DFT results

We ran r2SCAN+rVV10 shifted to the HSE06 gap on BaAsSe3 (space group P21/c) and found that its calculated onset–gap separation (E_onset − E_gap) is 0.14 eV, its direct optical absorption onset E_onset at 10 μm⁻¹ is 2.63 eV, its absorption coefficient at 589 nm from direct transitions is 0.00 per μm and its ideal solar cell efficiency η (thickness L = 0.5 μm, direct absorption) is 10.7 %.

When monoclinic PmSmY2N4 (space group No. 10) is calculated with r2SCAN shifted to the HSE06 gap (remark: 4f levels left out), the calculated onset–gap separation (E_onset − E_gap) is 0.25 eV, the direct optical absorption onset E_onset at 10 μm⁻¹ is 1.21 eV, the absorption coefficient at 589 nm from direct transitions is 22 per μm and the ideal solar cell efficiency η (thickness L = 0.5 μm, direct absorption) is 22.1 %.

When monoclinic Rb2KUF6 (space group No. 14) is calculated with r2SCAN+U shifted to the HSE06 gap, the calculated onset–gap separation (E_onset − E_gap) is 1.91 eV, the direct optical absorption onset E_onset at 10 μm⁻¹ is 3.75 eV, the absorption coefficient at 589 nm from direct transitions is 0.0088 per μm and the ideal solar cell efficiency η (thickness L = 0.5 μm, direct absorption) is 1.0 %.

When tetragonal Na2CdSnSe4 (space group No. 82) is calculated with r2SCAN+rVV10 shifted to the HSE06 gap, the calculated onset–gap separation (E_onset − E_gap) is 0.09 eV, the direct optical absorption onset E_onset at 10 μm⁻¹ is 3.14 eV, the absorption coefficient at 589 nm from direct transitions is 0.00 per μm and the ideal solar cell efficiency η (thickness L = 0.5 μm, direct absorption) is 14.5 %.

We ran r2SCAN+rVV10 shifted to the HSE06 gap on K2Np2HfSe6 (space group C2/m) and found that its calculated onset–gap separation (E_onset − E_gap) is 0.47 eV, its direct optical absorption onset E_onset at 10 μm⁻¹ is 1.78 eV, its absorption coefficient at 589 nm from direct transitions is 22 per μm and its ideal solar cell efficiency η (thickness L = 0.5 μm, direct absorption) is 19.1 %.

We ran r2SCAN shifted to the HSE06 gap on RbCaZnF6 (space group Imma) and found that its calculated onset–gap separation (E_onset − E_gap) is 0.09 eV, its absorption coefficient at 589 nm from direct transitions is 7.3 per μm and its ideal solar cell efficiency η (thickness L = 0.5 μm, direct absorption) is 23.5 %.

When orthorhombic Ca3AlP3 (space group No. 62) is calculated with r2SCAN shifted to the HSE06 gap, the calculated onset–gap separation (E_onset − E_gap) is 0.59 eV, the direct optical absorption onset E_onset at 10 μm⁻¹ is 2.90 eV, the absorption coefficient at 589 nm from direct transitions is 0.82 per μm and the ideal solar cell efficiency η (thickness L = 0.5 μm, direct absorption) is 15.4 %.

We ran r2SCAN+U+rVV10 shifted to the HSE06 gap on orthorhombic Rb2TiBr5 (space group No. 47) and found that its calculated onset–gap separation (E_onset − E_gap) is 0.85 eV, its direct optical absorption onset E_onset at 10 μm⁻¹ is 3.65 eV, its absorption coefficient at 589 nm from direct transitions is 0.00 per μm and its ideal solar cell efficiency η (thickness L = 0.5 μm, direct absorption) is 1.6 %.

When tetragonal RbLi2AsSe4 (space group No. 121) is calculated with r2SCAN+rVV10 shifted to the HSE06 gap, the calculated onset–gap separation (E_onset − E_gap) is 0.82 eV, the direct optical absorption onset E_onset at 10 μm⁻¹ is 3.23 eV, the absorption coefficient at 589 nm from direct transitions is 0.051 per μm and the ideal solar cell efficiency η (thickness L = 0.5 μm, direct absorption) is 8.3 %.

When orthorhombic Sr2MgCrN4 (space group No. 59) is calculated with r2SCAN shifted to the HSE06 gap, the calculated onset–gap separation (E_onset − E_gap) is 0.06 eV, the direct optical absorption onset E_onset at 10 μm⁻¹ is 3.01 eV, the absorption coefficient at 589 nm from direct transitions is 1.8 per μm and the ideal solar cell efficiency η (thickness L = 0.5 μm, direct absorption) is 20.0 %.

When tetragonal Na4PoS (space group No. 141) is calculated with r2SCAN+rVV10 shifted to the HSE06 gap, the calculated onset–gap separation (E_onset − E_gap) is 0.10 eV, the direct optical absorption onset E_onset at 10 μm⁻¹ is 3.40 eV, the absorption coefficient at 589 nm from direct transitions is 0.00 per μm and the ideal solar cell efficiency η (thickness L = 0.5 μm, direct absorption) is 13.2 %.

When triclinic BiFeVO5 (space group No. 2) is calculated with r2SCAN+U shifted to the HSE06 gap, the calculated onset–gap separation (E_onset − E_gap) is 0.10 eV, the direct optical absorption onset E_onset at 10 μm⁻¹ is 3.69 eV, the absorption coefficient at 589 nm from direct transitions is 0.00 per μm and the ideal solar cell efficiency η (thickness L = 0.5 μm, direct absorption) is 13.5 %.

We ran r2SCAN+U+rVV10 shifted to the HSE06 gap on orthorhombic Rb2CrCl4F2 (space group No. 69) and found that its calculated onset–gap separation (E_onset − E_gap) is 0.86 eV, its direct optical absorption onset E_onset at 10 μm⁻¹ is 4.11 eV, its absorption coefficient at 589 nm from direct transitions is 0.017 per μm and its ideal solar cell efficiency η (thickness L = 0.5 μm, direct absorption) is 6.6 %.

We ran r2SCAN shifted to the HSE06 gap with spin–orbit coupling on rhombohedral Sb2TeSe2 (space group No. 160) and found that its calculated onset–gap separation (E_onset − E_gap) is 0.10 eV, its direct optical absorption onset E_onset at 10 μm⁻¹ is 1.01 eV, its absorption coefficient at 589 nm from direct transitions is 70 per μm and its ideal solar cell efficiency η (thickness L = 0.5 μm, direct absorption) is 5.2 %.

When tetragonal MnGa2S4 (manganese thiogallate) (space group No. 111) is calculated with r2SCAN shifted to the HSE06 gap, the calculated onset–gap separation (E_onset − E_gap) is 0.16 eV, the direct optical absorption onset E_onset at 10 μm⁻¹ is 4.06 eV, the absorption coefficient at 589 nm from direct transitions is 0.00 per μm and the ideal solar cell efficiency η (thickness L = 0.5 μm, direct absorption) is 6.6 %.

When trigonal Mg3Ta6O11 (space group No. 164) is calculated with r2SCAN shifted to the HSE06 gap, the calculated onset–gap separation (E_onset − E_gap) is 0.37 eV, the direct optical absorption onset E_onset at 10 μm⁻¹ is 2.75 eV, the absorption coefficient at 589 nm from direct transitions is 2.4 per μm and the ideal solar cell efficiency η (thickness L = 0.5 μm, direct absorption) is 18.7 %.